DFT results

With hybrid DFT (HSE06), we obtain for LiCa3Mg5P5S (space group P3m1) a cell volume V of 316.5 Å³ and a number of formula units Z of 1.

With DFT-LDA, we obtain for Pb4C3Ge (space group P3m1) a cell volume V (8 atoms) of 157.9 Å³ and a volume per atom of 19.74 Å³.